First-principles data

KAlSi [P6₃/mmc, #194]; r2SCAN+rVV10; ρ 1.87 g/cm³; signed distance to the hull of all other phases (positive above) 57 meV/atom; E_coh 3.26 eV/atom
neodymium hexaboride [Pm3̄m, #221]; PBE; ρ 4.91 g/cm³; signed distance to the hull of all other phases (positive above) -71 meV/atom; DOS at EF 0.11 per eV per atom; vs measured: density = 4.94 g/cm³ (X-ray density)
Y₂NCl₃ [Ibam, #72]; r2SCAN+rVV10; ρ 3.87 g/cm³; signed distance to the hull of all other phases (positive above) 18 meV/atom; E_coh 5.42 eV/atom
LuYCr₂O₈ [I4̄m2, #119]; r2SCAN+U; ρ 5.33 g/cm³; signed distance to the hull of all other phases (positive above) 6 meV/atom
face-centered cubic actinium, non-spin-polarized; r2SCAN; ρ 8.15 g/cm³; E_coh 3.52 eV/atom; DOS at EF 1.912 per eV per atom; vs measured: Ac (fcc, Fm-3m): density = 10.07 g/cm³ (298 K, X-ray)
Au₂InGa₂ [P6₃/mmc, #194]; r2SCAN; ρ 10.68 g/cm³; signed distance to the hull of all other phases (positive above) -18 meV/atom; E_coh 3.25 eV/atom; DOS at EF 0.32 per eV per atom
Cs₂HgFe(CN)₆ [Fm3̄m, #225]; r2SCAN+rVV10; ρ 3.61 g/cm³; signed distance to the hull of all other phases (positive above) 184 meV/atom; E_coh 5.18 eV/atom
Sc5Hf5Co2Ni7 [P1]; r2SCAN; ρ 8.81 g/cm³; signed distance to the hull of all other phases (positive above) 82 meV/atom; E_coh 5.31 eV/atom; DOS at EF 0.56 per eV per atom
Ba₂FeOsO₆ [Fm3̄m, #225]; r2SCAN+U; ρ 7.87 g/cm³
CsNa₂AsS₄ [I4̄2m, #121]; r2SCAN+rVV10; ρ 2.86 g/cm³; signed distance to the hull of all other phases (positive above) 20 meV/atom; E_coh 3.27 eV/atom
TaNbN₂Br₂ [Pmm2, #25]; r2SCAN+rVV10; ρ 6.65 g/cm³; signed distance to the hull of all other phases (positive above) 59 meV/atom; E_coh 5.79 eV/atom; DOS at EF 0.22 per eV per atom
Sr3CaSi2S8 [P1]; r2SCAN; ρ 3.01 g/cm³; signed distance to the hull of all other phases (positive above) 7 meV/atom; E_coh 4.69 eV/atom
Pt₄ZnInSi [P4/mmm, #123]; r2SCAN; ρ 14.94 g/cm³; signed distance to the hull of all other phases (positive above) 80 meV/atom; E_coh 5.07 eV/atom; DOS at EF 0.23 per eV per atom
Fe₃Cr₂O₇F₇ [P1̄, #2]; PBE; ρ 3.02 g/cm³; signed distance to the hull of all other phases (positive above) 23 meV/atom; E_coh 4.65 eV/atom
CsNaMn₄P₄ [I4mm, #107]; r2SCAN; ρ 3.59 g/cm³; signed distance to the hull of all other phases (positive above) 65 meV/atom; E_coh 3.42 eV/atom; DOS at EF 0.70 per eV per atom
VCoB2 [Amm2]; r2SCAN; ρ 6.42 g/cm³; E_coh 5.93 eV/atom; DOS at EF 0.53 per eV per atom